CuFeBr2Cl2 (P1); r²SCAN+U+rVV10; electron occupation of the 3p subshell per chlorine atom: 5.5; barycentre of the filled part of the Cl 3p band referenced to the valence band edge Ev: -3.52 eV
Ag2HgSiTe4 (I-4); DFT-r2SCAN; mean atomic volume: 31.7 Å³/atom
Sc2MnIr3Si4 (P-4m2); DFT-r2SCAN; Fermi-level density of states g(EF) in the presence of SOC: 0.54 per eV per atom; cohesion energy calculated with SO coupling: 5.81 eV atom⁻¹
In3Al3NP5 (P3m1); AM05 (remark: doubtful: it includes the strain energy of another functional's geometry); formation energy: -0.25 eV atom⁻¹
EuZn2Sb2 (P-3m1); r²SCAN+rVV10; unscreened Drude plasma frequency ħω_p: 1.55 eV; unscreened plasma energy (minimum over polarisation directions): 0.88 eV; lowest bulk plasmon energy: 13.30 eV; opaque-surface solar absorptance α_sol: 60 %; luminous transmittance of a 10 nm thick film: 28 %; hyperbolic window width: 0.00 eV
Mo2S2SeTe (C2/m), isolated sheet, 1-layer slab; HSE06+D3; cleaving energy: 0.34 J/m²
YZrRh (Pmmn); DFT-r2SCAN; ħω_p: 3.44 eV; square root of the mean-square Fermi velocity: 3.69 ×10⁵ m/s; interconnect figure of merit ρλ: 16.7 ×10⁻¹⁶ Ω m²; plasma frequency along the direction where it is lowest: 1.64 eV; largest intraband plasma frequency: 4.17 eV; ρ0λ along the best axis: 12.3 ×10⁻¹⁶ Ω m²
Ga3AsTeSe2 (Cm); r²SCAN+rVV10 and r²SCAN; strongest IR peak position: 279 cm⁻¹; intensity of the strongest IR band: 255 km/mol; summed IR intensity ΣI_IR: 1324 km/mol; maximum polar-mode LO frequency ωLO: 297 cm⁻¹
WFe2Be (Fm-3m); DFT-r2SCAN; CIELAB lightness L*: 78; color coordinate a*: 0.00; CIELAB b*: 2; CIELAB chroma: 2
Ag2CdPbTe4 (I-42m); SevenNet-l3i5 (machine-learned potential); bulk modulus B: 29 GPa
γ-phosphorus(V) nitride; DFT-r2SCAN; phosphorus phonon band centre: 558 cm⁻¹; nitrogen phonon band centre: 705 cm⁻¹
InAsO4 (I41/a); DFT-r2SCAN; E above hull: 22 meV/atom; energy of cohesion: 4.35 eV atom⁻¹; D_calc: 6.45 g/cm^3
Sr2Ca5Sn3N2 (Cmmm); DFT-r2SCAN; average atomic basin volume of strontium from Bader analysis: 19.8 Å3; average atomic basin volume of calcium from Bader analysis: 15.3 Å3; average atomic basin volume of tin from Bader analysis: 49.4 Å3; average atomic basin volume of nitrogen from Bader analysis: 20.5 Å3
VPd5Au2 (I4/mmm), (100)-oriented surface, thickness t = 9.8 Å; DFT-PBEsol; density of states within about 0.2 eV of the Fermi energy: 0.847 states/eV per atom; DOS spin polarization near EF: 34.00 %; maximum local spin moment: 1.161 μ_B
Zn2SeS (P-4m2); DFT-HSE06; theoretical band gap: 2.68 eV
Pb7SeCl12 (R-3); r²SCAN+rVV10; magnetic moment per atom: 0.00 Bohr magnetons per atom